We ran r2SCAN with spin–orbit coupling on NiRhPt2 (Cmmm, no. 65) and found that its κ (magnetic hardness) is 4.73, its theoretical maximum energy product is 32 kJ/m³ and its spin contribution to the magnetization is 0.40 T.